Simulation summary

* MgNi3N (Pm-3m, cubic): r2SCAN reflectance (450 nm) 47 %, reflectance (550 nm) 36 %, reflectance (633 nm) 42 %, reflectance (650 nm) 43 %
* Hf4PtAg (P4/mmm, tetragonal): r2SCAN mean interband ε2 from 800 to 2500 nm 35